When Ba2CaO3 in P-3m1, no. 164 is calculated with TASK, the excess of the minimum direct energy gap over Eg (DFT, TASK functional) is 0.13 eV.